DFT results

1. Ge1 Nb1 Ti1 (P4/nmm, tetragonal): DFT-r2SCAN 4p orbital population per Ge atom (occupied states) 3.0, occupied Ge 4p band center relative to the Fermi level -3.47 eV
2. Be1 H4 Ra1 (Ama2, orthorhombic): DFT-r2SCAN 1s orbital population per H atom (occupied states) 1.2, normalized first moment of the occupied H 1s projected density of states about the VBM -1.41 eV